Calculated properties

Within GFN1-xTB (tight binding), AsGa3P2 (Imm2, orthorhombic) is found to have a volume of the conventional unit cell (Z = 2) of 275.1 Å³.
AuBaPdSn2 (P4/nmm, tetragonal) was studied in DFT-r2SCAN, where its cell volume equals 255.1 Å³ and its number of atoms in the cell equals 10.
BeCAs2 (I-42d) was studied in PET-OMat-S (machine-learned potential), where its cell volume V (32 atoms) equals 501.2 Å³ and its volume per atom equals 15.66 Å³.
Ni5Ti (F-43m, cubic) was studied in DFT-HSE06, where its unit cell volume equals 273.0 Å³, its number of formula units Z equals 4 and its volume per atom equals 11.37 Å³.
Within PET-OMAD-S (machine-learned potential), ordered Si0.5Ge0.5 (Iba2, orthorhombic) is found to have a conventional cell volume (16 atoms) of 308.2 Å³.
AlGa2N3 (I-4m2, tetragonal) was studied in DFT-PBEsol, where its unit cell volume equals 132.7 Å³, its number of atoms in the cell equals 12 and its volume per atom equals 11.06 Å³.
Cr2Ni6Rh (Fmmm, orthorhombic) was studied in DFT-r2SCAN, where its cell volume V equals 410.8 Å³ and its number of atoms in the cell equals 36.
CMo2NRuV (Imm2, orthorhombic) was studied in DFT-PBEsol, where its volume of the conventional unit cell (12 atoms) equals 136.2 Å³.
Within MS0, Ag2BaGaGe (I4mm, tetragonal) is found to have a conventional cell volume of 228.1 Å³ and a number of formula units Z of 2.
Within DFT-r2SCAN, MAB phase Mn2AlB2 (Cmmm) is found to have a unit cell volume (10 atoms) of 95.90 Å³.
Within DFT-PBEsol, GeNiZr (P4/nmm, tetragonal) is found to have a unit cell volume (6 atoms) of 92.74 Å³.
Within DFT-PBEsol, NaMgAu2In2 (P-3m1) is found to have a conventional cell volume of 122.7 Å³, a number of formula units Z of 1 and a volume per atom of 20.45 Å³.
Within PET-OMat-S (machine-learned potential), N3Nb2V4 (C2, monoclinic) is found to have a unit cell volume (Z = 2) of 211.1 Å³ and a volume per atom of 11.73 Å³.
Within AM05, LaP2 (Fm-3m, cubic) is found to have a unit cell volume of 301.9 Å³ and a number of atoms in the cell of 12.
Within DFT-HSE06, S3SeSnZr (C2/m, monoclinic) is found to have a unit cell volume of 589.7 Å³, a number of formula units Z of 4 and a volume per atom of 24.57 Å³.
Ba2N2Ni (I4/mmm, tetragonal) was studied in DFT-r2SCAN, where its cell volume (10 atoms) equals 214.4 Å³ and its volume per atom equals 21.44 Å³.
AsNb3S3 (P6_3/m, hexagonal) was studied in DFT-r2SCAN, where its cell volume equals 284.1 Å³ and its number of formula units Z equals 2.
IrCu2Al4 (Cmmm) was studied in DFT-HSE06, where its volume of the conventional unit cell equals 202.3 Å³ and its number of formula units Z equals 2.
RbAgSe (P4/nmm) was studied in r2SCAN+rVV10, where its conventional cell volume (Z = 2) equals 164.6 Å³ and its volume per atom equals 27.44 Å³.
Li9NS3 (Pm-3m, cubic) was studied in DFT-r2SCAN, where its volume of the unit cell equals 165.0 Å³ and its number of atoms in the cell equals 13.
NbO5V (Pmn2_1, orthorhombic) was studied in r2SCAN+D3(BJ), where its volume of the unit cell equals 182.1 Å³ and its number of formula units Z equals 2.
AsClCuSc (R3m, rhombohedral) was studied in DFT (LDA), where its unit cell volume (hexagonal axes, 12 atoms) equals 254.0 Å³.
Within DFT-r2SCAN, Ga2LaNiPt4 (R-3m, rhombohedral) is found to have a unit cell volume (hexagonal axes, Z = 3) of 415.2 Å³.
Within DFT-r2SCAN, AsAuPd5 (P4/mmm, tetragonal) is found to have a volume of the conventional unit cell (7 atoms) of 112.2 Å³.